[PBEsol0] HfTi2SiO8 (Cmm2), pressurized to 6 GPa: computed direct band gap = 4.139 eV